- CrRu2Ga (Fm-3m): LDA unit cell volume 202.4 Å³, number of formula units Z 4
- orthorhombic HgZnTe₂ (mercury zinc telluride) (Pmn2₁): PET-OMat-S (machine-learned potential) unit cell volume 264.0 Å³, number of formula units Z 2
- cubic K₃SbS₄ (potassium tetrathioantimonate) (I-43m): PBE unit cell volume (16 atoms) 487.0 Å³, volume per atom 30.44 Å³
- monoclinic CsLaTe₂ (cesium lanthanum telluride) (C2/m): r2SCAN unit cell volume (8 atoms) 351.4 Å³
- RhPtZnCd (Pmmm): r²SCAN+D3(BJ)-ATM unit cell volume (4 atoms) 60.53 Å³
- cubic Mo (molybdenum) (Im-3m): AM05 unit cell volume (2 atoms) 30.53 Å³
- calcite-type scandium orthoborate: r2SCAN unit cell volume (hexagonal axes, Z = 6) 302.5 Å³, volume per atom 10.08 Å³
- tetragonal intermetallic TaNi₆Tl (P4/mmm): r²SCAN+rVV10 unit cell volume 99.04 Å³, number of atoms in the cell 8
- rhombohedral intermetallic Zr₂VAl₃ (R-3m): PET-OMat-S (machine-learned potential) unit cell volume (hexagonal axes) 320.2 Å³, number of formula units Z 3, volume per atom 17.79 Å³
- rhombohedral LiBaB₉O₁₅ (R-3c): LAK unit cell volume (hexagonal axes) 1797 Å³, number of formula units Z 6
- orthorhombic intermetallic Ta₃MoAu₂ (Amm2): PET-OMat-S (machine-learned potential) unit cell volume 208.9 Å³, number of formula units Z 2
- monoclinic CsRbVSe₃ (cesium rubidium vanadium selenide) (C2/m): r²SCAN+rVV10 unit cell volume 831.6 Å³, number of formula units Z 4, volume per atom 34.65 Å³
- orthorhombic intermetallic Sr₂Ir₂Cu (Immm): r2SCAN unit cell volume (Z = 2) 223.2 Å³
- monoclinic intermetallic Ni₉CuAg₂ (C2/m): HSEsol (remark: doubtful: the cell isn't fully relaxed) unit cell volume (24 atoms) 286.9 Å³
- tetragonal Nb₈Te₃S (I4mm): rVV10 unit cell volume (24 atoms) 523.8 Å³
- monoclinic LuTiSi₂O₇ (C2/c): SevenNet-l3i5 (machine-learned potential) unit cell volume (44 atoms) 529.9 Å³, volume per atom 12.04 Å³
- orthorhombic Ba(OH)I (barium hydroxide iodide) (Pnma): r²SCAN+rVV10 unit cell volume 393.4 Å³, number of atoms in the cell 16
- argyrodite-type Ag₇AsS₆: revTPSS unit cell volume 1123 Å³, number of atoms in the cell 56
- hexagonal intermetallic LaRh₃Al₂ (P6/mmm): HSE06 unit cell volume (6 atoms) 103.5 Å³
- tetragonal PaP₂S₆ (P4₂/m): r²SCAN+rVV10 unit cell volume 461.9 Å³, number of atoms in the cell 18, volume per atom 25.66 Å³
- orthorhombic MnS (manganous sulfide) (Cmc2₁): MACE-MPA-0 (machine-learned potential) (remark: doubtful) unit cell volume 184.2 Å³, number of atoms in the cell 8, volume per atom 23.03 Å³
- BeZn2Se3 (I-4m2): PBEsol unit cell volume 246.1 Å³, number of atoms in the cell 12
- tetragonal Pb₃ZnSe₄ (lead zinc selenide) (P4/mmm): GFN1-xTB (tight binding) unit cell volume 202.2 Å³, number of atoms in the cell 8
- Cs2RbAu3 (P-3m1): r2SCAN unit cell volume 225.4 Å³, number of atoms in the cell 6
- monoclinic Sr₂Cu₂TeO₆Br₂ (P2₁/c): r²SCAN+U unit cell volume 461.5 Å³, number of formula units Z 2
- orthorhombic intermetallic Sr₄Pt (Cmce): r²SCAN+rVV10 unit cell volume (20 atoms) 902.2 Å³, volume per atom 45.11 Å³
- tetragonal intermetallic Mg₂Hg₂In (I4mm): PBE unit cell volume 229.5 Å³, number of atoms in the cell 10
- tetragonal Na₂AgPO₄ (I-42m): PBEsol unit cell volume (Z = 2) 217.7 Å³
- rhombohedral intermetallic CsRb₂Ag₃Bi₂ (R-3m): HSE06 unit cell volume (hexagonal axes) 895.3 Å³, number of formula units Z 3
- wurtzite aluminium nitride (P6₃mc): r²SCAN+rVV10 unit cell volume 41.40 Å³, number of atoms in the cell 4, volume per atom 10.35 Å³
- PbHg5S2Te4 (P3m1): PBEsol unit cell volume 393.2 Å³, number of atoms in the cell 12
- cubic calcium metagermanate perovskite: PBEsol unit cell volume 52.24 Å³, number of atoms in the cell 5